Computed values

Within PBE, KYGa2Sb2 [Pmm2] is found to have a unit cell volume (Z = 1) of 177.6 Å³.
Within PET-MAD-S 1.6 (machine-learned potential), TiGa [Cmcm] is found to have a cell volume (8 atoms) of 128.4 Å³.
Rb2LiAlF6 [P-3m1] was studied in r2SCAN, where its cell volume V (Z = 1) equals 145.8 Å³ and its volume per atom equals 14.58 Å³.
SnGe7 [Pmm2] was studied in GFN1-xTB (tight binding), where its unit cell volume equals 201.3 Å³, its number of formula units Z equals 1 and its volume per atom equals 25.17 Å³.
La2PdPtSi2 [Pc] was studied in MACE-MPA-0 (machine-learned potential), where its unit-cell volume (12 atoms) equals 271.6 Å³.
Within GFN1-xTB (tight binding), AlGaAs2 [Cm] is found to have a cell volume of 182.5 Å³, a number of formula units Z of 2 and a volume per atom of 22.81 Å³.
FePtNi2 [Pmmm] was studied in MACE-MPA-0 (machine-learned potential), where its unit-cell volume equals 50.23 Å³ and its number of atoms in the cell equals 4.
V3W2Mo3 [Immm] was studied in r²SCAN+SOC, where its volume of the conventional unit cell (Z = 2) equals 235.9 Å³ and its volume per atom equals 14.74 Å³.
Within PET-OMat-S (machine-learned potential), NiAs-type platinum monobismuthide is found to have a volume of the conventional unit cell of 94.42 Å³ and a number of formula units Z of 2.
Within revM06, KLaTl2I6 [R3] (remark: doubtful: it relaxed to a cell whose proportions differ from the given one's by over 8%) is found to have a unit cell volume (hexagonal axes, 30 atoms) of 1459 Å³ and a volume per atom of 48.65 Å³.
Al4P3N [P-43m] was studied in PBEsol, where its cell volume V (8 atoms) equals 139.0 Å³.
Within r²SCAN+rVV10, VReN4H4 [Pmma] is found to have a conventional cell volume of 152.6 Å³, a number of formula units Z of 2 and a volume per atom of 7.630 Å³.